First-principles data

r2SCAN meta-GGA run on ScPo (scandium polonide) (space group P63/mmc, #194), (10-10) face finished: vacuum work function = 3.60 eV
r2SCAN meta-GGA run on HfZr2NiRh2Al3 (space group Amm2, #38), (011) face, Al-terminated, with ZrNiAl, Al, Rh and Zr beneath finished: vacuum work function = 4.13 eV
GGA-PBEsol run on LaIrGe, thin (001)-oriented layer, ~10 Å thick, indexed on the ordered crystal's axes, outermost La replaced by Sc finished: vacuum work function = 4.21 eV
HSE06 hybrid DFT run on Y2RhNiAl (space group Imm2, #44), (100) face, 6.2-Å-thick slab finished: vacuum work function = 3.29 eV